DFT results

formula	space group	system	theory	remark	result
TiMo6Co	C2/m	neutral Co-on-Mo antisite (next to 2 Co, 10 Mo and 2 Ti), 24-atom cell	r2SCAN+rVV10	-	DOS near EF (about ±0.4 eV) 0.749 states/eV per atom; spin polarisation in the vicinity of the Fermi level 7.00 %; net spin magnetic moment per cell 8.535 μB; maximum atom-resolved spin moment 1.937 μB
tetragonal Ta₂S	P4/nmm	-	r2SCAN+D3(BJ)	-	DOS near EF (about ±0.4 eV) 0.458 states/eV per atom
tetragonal Co₄La₂Ge₃As	P4mm	neutral As self-interstitial (Asᵢ), 30-atom cell	r2SCAN+rVV10	-	DOS near EF (about ±0.4 eV) 0.559 states/eV per atom; spin polarisation in the vicinity of the Fermi level -10.36 %; net spin magnetic moment per cell 10.14 μB; maximum atom-resolved spin moment 1.060 μB
monoclinic RuTi₂Si₂	C2/m	-	optB88-vdW	doubtful: the average over energy may be far from the value at the Fermi level itself, and can even change the other way	DOS near EF (about ±0.4 eV) 0.761 states/eV per atom
tetragonal RuLaGe	P4/nmm	neutral H interstitial (Hᵢ), 24-atom cell	HSE06	-	DOS near EF (about ±0.4 eV) 0.531 states/eV per atom
cubic Co₈Mn₄VTa₃	Pm3̄m	+0.5% biaxial strain in the (111) plane	PBEsol	-	DOS near EF (about ±0.4 eV) 0.783 states/eV per atom; spin polarisation in the vicinity of the Fermi level 22.27 %; maximum atom-resolved spin moment 3.233 μB; strain energy 0.783 meV atom⁻¹; mean in-plane stress (negative in compression) 2.025 GPa
monoclinic SnAlPd₂	P2₁/c	-2.4% uniaxial strain along [001], other dimensions held	HSE06	doubtful	DOS near EF (about ±0.4 eV) 0.212 states/eV per atom; strain energy 6.204 meV atom⁻¹
orthorhombic Pd₂Co	Cmcm	spins parallel	WC	-	DOS near EF (about ±0.4 eV) 1.167 states/eV per atom; spin polarisation in the vicinity of the Fermi level -66.81 %; maximum atom-resolved spin moment 2.039 μB